Computed values

Within r2SCAN+SOC, TlLuS2 (space group R-3m) is found to have an intrinsic Seebeck coefficient along the a axis at 900 K of 5 μV/K and a c-axis Seebeck coefficient α$_c$ (undoped, T = 900 K) of 430 μV/K.

Within r2SCAN+SOC, ordered Sn$_{0.5}$Ge$_{0.5}$S (space group Pmc2$_1$) (remark: The undoped crystal's own electrons and holes change the coefficient by 10 μV/K or more up to 10¹⁸ per cm³ at 900 K, and the second set's often at heavier doping and lower temperature too. Those values hang on the gap, and on giving electrons and holes the same relaxation time. r2SCAN usually makes a gap too narrow. HSE06 gives these bands a gap of 1.28 eV) is found to have an intrinsic thermopower at 600 K of -200 μV/K and an intrinsic thermopower at 900 K of -211 μV/K.

Within r2SCAN+SOC, ZnIn$_2$TeSe$_3$ (space group P1) is found to have an intrinsic thermopower at 600 K of -532 μV/K and an intrinsic thermopower at 900 K of -384 μV/K.

Ba2CaIn2As4 (space group C2/m) was studied in r2SCAN+SOC (remark: The undoped crystal's own electrons and holes change the coefficient by 10 μV/K or more up to 10¹⁹ per cm³ at 600 K and up to 10¹⁹ at 900 K, and the second set's often at heavier doping and lower temperature too. Those values, of which some even have their sign reversed, hang on the gap, and on giving electrons and holes the same relaxation time. r2SCAN usually makes a gap too narrow. HSE06 gives these bands a gap of 0.76 eV), where its intrinsic thermopower along the most conductive direction at room temperature equals -825 μV/K, its intrinsic thermopower along the most conductive direction at 600 K equals -487 μV/K, its intrinsic thermopower along the most conductive direction at 900 K equals -378 μV/K, its undoped Seebeck coefficient along the second-best conducting direction at room temperature equals 222 μV/K, its undoped Seebeck coefficient along the second-best conducting direction at 600 K equals 254 μV/K and its undoped Seebeck coefficient along the second-best conducting direction at 900 K equals 272 μV/K.